DFT results

LiSrRu2O8 (space group C2/m, monoclinic)
functional: DFT-r2SCAN
electric field gradient Vzz at Li: -0.06 ×10²¹ V/m²
EFG asymmetry parameter η at the Li site: 0.54
abs(CQ) for Li: 0.062 MHz
frequency of the uppermost Li NQR line: 0.033 MHz
electric field gradient Vzz at Sr: -8.65 ×10²¹ V/m²
EFG asymmetry parameter η at the Sr site: 0.31

Dy4GaSbS9 (space group Aea2, orthorhombic)
functional: DFT-r2SCAN
electric field gradient Vzz at Ga: -1.89 ×10²¹ V/m²
EFG asymmetry parameter η at the Ga site: 0.53
abs(CQ) for Ga: 7.82 MHz
frequency of the uppermost Ga NQR line: 4.09 MHz
electric field gradient Vzz at Sb: -25.5 ×10²¹ V/m²
EFG asymmetry parameter η at the Sb site: 0.65

TmRhIn (space group P-62m, hexagonal)
functional: DFT-r2SCAN
electric field gradient Vzz at In: -3.07 ×10²¹ V/m²
EFG asymmetry parameter η at the In site: 0.17
abs(CQ) for In: 57.3 MHz
frequency of the uppermost In NQR line: 9.52 MHz

C12H8Cl2N2O4S (space group P-1, triclinic)
functional: r2SCAN+rVV10
electric field gradient Vzz at S: 3.91 ×10²¹ V/m²
EFG asymmetry parameter η at the S site: 0.41
abs(CQ) for S: 6.56 MHz
frequency of the uppermost S NQR line: 3.37 MHz

Y2Pt5Ga4 (space group Fmmm, orthorhombic)
functional: DFT-r2SCAN
electric field gradient Vzz at Y: -2.51 ×10²¹ V/m²
EFG asymmetry parameter η at the Y site: 0.73
electric field gradient Vzz at Ga: -9.62 ×10²¹ V/m²
EFG asymmetry parameter η at the Ga site: 0.60
abs(CQ) for Ga: 39.8 MHz
frequency of the uppermost Ga NQR line: 21.0 MHz

Zr3ZnS (space group Cmcm, orthorhombic)
functional: DFT-r2SCAN
electric field gradient Vzz at Zn: -2.04 ×10²¹ V/m²
EFG asymmetry parameter η at the Zn site: 0.85
abs(CQ) for Zn: 6.01 MHz
frequency of the uppermost Zn NQR line: 1.63 MHz
electric field gradient Vzz at S: -1.58 ×10²¹ V/m²
EFG asymmetry parameter η at the S site: 0.30

V5Fe6Ga (space group Immm, orthorhombic)
functional: DFT-r2SCAN
electric field gradient Vzz at Ga: 0.92 ×10²¹ V/m²
EFG asymmetry parameter η at the Ga site: 0.95
abs(CQ) for Ga: 3.79 MHz
frequency of the uppermost Ga NQR line: 2.16 MHz

GeS2F12 (space group Pnnm)
functional: r2SCAN+rVV10
electric field gradient Vzz at Ge: 1.44 ×10²¹ V/m²
EFG asymmetry parameter η at the Ge site: 0.08
abs(CQ) for Ge: 6.82 MHz
frequency of the uppermost Ge NQR line: 1.14 MHz
electric field gradient Vzz at S: -21.9 ×10²¹ V/m²
EFG asymmetry parameter η at the S site: 0.00

Ba4PbS5 (space group I4, tetragonal)
functional: r2SCAN+rVV10
electric field gradient Vzz at Ba: -2.08 ×10²¹ V/m²
EFG asymmetry parameter η at the Ba site: 0.44
abs(CQ) for Ba: 11.9 MHz
frequency of the uppermost Ba NQR line: 6.14 MHz
electric field gradient Vzz at Pb: -18.6 ×10²¹ V/m²
EFG asymmetry parameter η at the Pb site: 0.00

Ag2SnSeS2 (space group Cmc21)
functional: r2SCAN+rVV10
electric field gradient Vzz at Ag: 7.36 ×10²¹ V/m²
EFG asymmetry parameter η at the Ag site: 0.24
electric field gradient Vzz at Sn: -11.6 ×10²¹ V/m²
EFG asymmetry parameter η at the Sn site: 0.65
electric field gradient Vzz at Se: -28.9 ×10²¹ V/m²
EFG asymmetry parameter η at the Se site: 0.50

Y3PdSn2 (space group Pnma, orthorhombic)
functional: DFT-r2SCAN
electric field gradient Vzz at Pd: 15.4 ×10²¹ V/m²
EFG asymmetry parameter η at the Pd site: 0.20
abs(CQ) for Pd: 245 MHz
frequency of the uppermost Pd NQR line: 73.0 MHz

K2Co3(SO4)3(OH)2·2H2O (space group Cmc21)
functional: r2SCAN+U
electric field gradient Vzz at K: 1.46 ×10²¹ V/m²
EFG asymmetry parameter η at the K site: 0.37
abs(CQ) for K: 2.13 MHz
frequency of the uppermost K NQR line: 1.09 MHz

CsUPo2 (space group P63/mmc)
functional: r2SCAN+rVV10
electric field gradient Vzz at Cs: -8.25 ×10²¹ V/m²
EFG asymmetry parameter η at the Cs site: 0.00
abs(CQ) for Cs: 0.685 MHz
frequency of the uppermost Cs NQR line: 0.147 MHz
electric field gradient Vzz at Po: 0.094 ×10²¹ V/m²
EFG asymmetry parameter η at the Po site: 0.00

HfAl8 (space group I4/mmm, tetragonal)
functional: DFT-r2SCAN
electric field gradient Vzz at Hf: 0.32 ×10²¹ V/m²
EFG asymmetry parameter η at the Hf site: 0.00
abs(CQ) for Hf: 26.0 MHz
frequency of the uppermost Hf NQR line: 5.56 MHz

RbTl(H2PO4)2 (space group P21, monoclinic)
functional: DFT-r2SCAN
electric field gradient Vzz at Rb: 3.43 ×10²¹ V/m²
EFG asymmetry parameter η at the Rb site: 0.74
abs(CQ) for Rb: 11.1 MHz
frequency of the uppermost Rb NQR line: 6.03 MHz
electric field gradient Vzz at Tl: 6.01 ×10²¹ V/m²
EFG asymmetry parameter η at the Tl site: 0.44

Pd6Cu5Sb (space group Cmmm, orthorhombic)
functional: DFT-r2SCAN
electric field gradient Vzz at Sb: -7.05 ×10²¹ V/m²
EFG asymmetry parameter η at the Sb site: 0.11
abs(CQ) for Sb: 92.5 MHz
frequency of the uppermost Sb NQR line: 27.7 MHz

Li4PdZrO6 (space group C2, monoclinic)
functional: DFT-r2SCAN
electric field gradient Vzz at Zr: 3.07 ×10²¹ V/m²
EFG asymmetry parameter η at the Zr site: 0.13
abs(CQ) for Zr: 13.1 MHz
frequency of the uppermost Zr NQR line: 3.90 MHz

NiTeO4 (space group P2/m)
functional: r2SCAN+U+rVV10
electric field gradient Vzz at Ni: 6.88 ×10²¹ V/m²
EFG asymmetry parameter η at the Ni site: 0.03
abs(CQ) for Ni: 26.9 MHz
frequency of the uppermost Ni NQR line: 13.5 MHz
electric field gradient Vzz at Te: -25.5 ×10²¹ V/m²
EFG asymmetry parameter η at the Te site: 0.48

Ag3In2(PO4)3 (space group C2/c)
functional: DFT-r2SCAN
electric field gradient Vzz at In: -6.44 ×10²¹ V/m²
EFG asymmetry parameter η at the In site: 0.50
abs(CQ) for In: 120 MHz
frequency of the uppermost In NQR line: 19.6 MHz

Y2Ga3Al3 (space group Pmmm)
functional: DFT-r2SCAN
electric field gradient Vzz at Y: -0.64 ×10²¹ V/m²
EFG asymmetry parameter η at the Y site: 0.73

LiTlNiF6 (space group P42nm, tetragonal)
functional: r2SCAN+U
electric field gradient Vzz at Ni: -0.57 ×10²¹ V/m²
EFG asymmetry parameter η at the Ni site: 0.23
abs(CQ) for Ni: 2.23 MHz
frequency of the uppermost Ni NQR line: 1.13 MHz

ZrCoBN (space group P4/nmm, tetragonal)
functional: DFT-r2SCAN
electric field gradient Vzz at Zr: -9.75 ×10²¹ V/m²
EFG asymmetry parameter η at the Zr site: 0.00
abs(CQ) for Zr: 41.5 MHz
frequency of the uppermost Zr NQR line: 12.4 MHz
electric field gradient Vzz at Co: 5.17 ×10²¹ V/m²
EFG asymmetry parameter η at the Co site: 0.00

VCrMn (space group I4mm, tetragonal)
functional: DFT-r2SCAN
electric field gradient Vzz at V: 2.07 ×10²¹ V/m²
EFG asymmetry parameter η at the V site: 0.00
abs(CQ) for V: 2.60 MHz
frequency of the uppermost V NQR line: 0.558 MHz
electric field gradient Vzz at Cr: 0.49 ×10²¹ V/m²
EFG asymmetry parameter η at the Cr site: 0.00

CsKMgF4 (space group I4mm, tetragonal)
functional: DFT-r2SCAN
electric field gradient Vzz at Cs: 1.72 ×10²¹ V/m²
EFG asymmetry parameter η at the Cs site: 0.00
abs(CQ) for Cs: 0.142 MHz
frequency of the uppermost Cs NQR line: 0.031 MHz
electric field gradient Vzz at K: 1.44 ×10²¹ V/m²
EFG asymmetry parameter η at the K site: 0.00